Computed values

terbium iron garnet (Tb3Fe5O12) / r2SCAN+rVV10 (remark: 4f moments left out) / net moment: 5.0 μB/formula unit
Sc3Zn (Pm-3m) / r2SCAN (remark: the magnetic order is undecided) / net moment: 1.0 μB/formula unit
Zn2CoGaN (P4/mmm) / LDA (VWN) / net moment: 0.26 μB/formula unit
V2FeSi2 (C2/m) / r2SCAN / net moment: 0.00 μB/formula unit
KSrTiOsO6 (P4/nmm) / r2SCAN+U / net moment: 0.00 μB/formula unit
Y2CuGe3 (P6/mmm) / r2SCAN+rVV10 / net moment: 0.00 μB/formula unit
Bi3Sb (R3m) / r2SCAN+rVV10 / net moment: 0.00 μB/formula unit
CaRh2B2O (I4/mmm) / r2SCAN / net moment: 0.00 μB/formula unit
Zr6CoNi (Amm2) / r2SCAN / net moment: 0.00 μB/formula unit
HoPtAs (P6_3/mmc) / rev-vdW-DF2 (remark: 4f moments left out) / net moment: 0.00 μB/formula unit
Cu2Ga5O2N (Cc) / r2SCAN / net moment: 0.00 μB/formula unit
Al3BS6 (C2) / r2SCAN / net moment: 0.00 μB/formula unit
β-Li2SO4 / r2SCAN / net moment: 0.00 μB/formula unit
Mg3Sc2Te6 (Cm) / r2SCAN+rVV10 / net moment: 0.00 μB/formula unit
Ta2W3N4 (P63/mmc) / r2SCAN / net moment: 0.00 μB/formula unit
La5Ge2Bi (I4/mcm) / r2SCAN / net moment: 3.69 μB/formula unit